First-principles data

Crystal	Symmetry	Case	Theory	Remark	Result
Bi3Te2S	P-3m1, no. 164	nickel substitutional on bismuth (NiBi) (next to 3 S), 1 of 18 replaced	SevenNet-l3i5 (machine-learned potential)	doubtful: it includes the strain energy of another functional's geometry	substitutional energy 1.25 eV
Mg3PtH6	Cmc21, no. 36	-	r²SCAN shifted to the HSE06 gap	-	computed absorption onset relative to the band gap 0.41 eV; lowest photon energy with direct absorption coefficient α_dir ≥ 10 μm⁻¹ 2.32 eV; 589 nm absorption coefficient due to k-conserving transitions 0.00 per μm; ideal PCE at 0.5 μm absorber thickness (direct transitions only) 13.8 %
AgMgAsO4	I-4, no. 82	vacant oxygen site (VO)	r²SCAN with HSE06 band edges	further charges may be stable	unpaired electron count at charge +1 1; unpaired electron count at charge 0 0.00
K2AgFeCl6	P21/c, no. 14	-	r²SCAN+U+rVV10	-	effective mass of electrons along the crystallographic b axis 2.5 m₀; electron mass 3° off the a-axis 3.0 m₀; effective mass of electrons at an angle of 3° to the normal of the ab plane 5.8 m₀
P-4m2 InGaP2(112) [zincblende (110)] grown on I-42d cadmium tin phosphide (110), lattice match 3	-	-	r²SCAN+rVV10 with HSE06 band edges	not checked against measurements	valence band offset ΔEv (positive if lower in CdSnP2) -0.05 eV; conduction band offset ΔEc (positive if lower in CdSnP2) 0.53 eV
In3AlP2As2	P3m1	-4.5% uniaxial strain along [1-100], other dimensions held	RS-DDH+SOC	-	computed bandgap 0.94 eV
Mg6Bi2PN	Fm-3m, no. 225	-	r²SCAN shifted to the HSE06 gap + SOC	-	long-wavelength limit of the optical refractive index n∞ 3.95; high-frequency dielectric constant 15.6; n(589 nm) 4.64; lowest photon energy with direct absorption coefficient α_dir ≥ 1 μm⁻¹ 0.66 eV; computed absorption onset relative to the band gap 0.06 eV; lowest photon energy with direct absorption coefficient α_dir ≥ 10 μm⁻¹ 1.72 eV
Pt2Cu5Zn	Pbam, no. 55	-	DFT (r2SCAN)	-	absorptive part of the interband relative permittivity at 3 eV 10; absorptive part of the interband relative permittivity at 5 eV 5.1
Sc4AgAu3	R-3m, no. 166	-	DFT (r2SCAN)	-	shear modulus 39.8 GPa; Young's modulus E 106 GPa; Poisson's ratio σ 0.34; volumetric mass density 9.35 g cm⁻³; modulus of hydrostatic compression 108 GPa; universal anisotropy factor AU 0.41
Ba2IrO4	I4/mmm, no. 139	-	hybrid DFT (HSE06)	-	computed band gap in one spin channel 1.03 eV
NaMnBrF2	P21/m, no. 11	-	r²SCAN+U	-	CBM effective mass 0.43 m₀
ErReB4	Pbam, no. 55	-	DFT (r2SCAN)	-	mean atoms-in-molecules (AIM) charge on Er 1.71 e; mean atoms-in-molecules (AIM) charge on Re 0.34 e; mean atoms-in-molecules (AIM) charge on B -0.51 e
IrInS	Pmn21, no. 31	-	SOGGA	-	formation enthalpy -0.32 eV per atom
K2HfTeO6	Fm-3m	-2.4% uniaxial strain along [001]	hybrid DFT (HSE06)	-	computed direct gap Eg,dir 4.534 eV
R-3c alumina(11-23) with a R-3m RbNdO2(10-14) overlayer	-	-	r²SCAN+rVV10	-	work per unit area to separate the interface into two free surfaces 1.92 J m⁻²; closest atomic contact across the interface 1.75 Å; interfacial dipole -2.65 eV
Na3La2(BO3)3	Amm2, no. 38	-	DFT (r2SCAN)	-	maximum polar-mode LO frequency ωLO 1381 cm⁻¹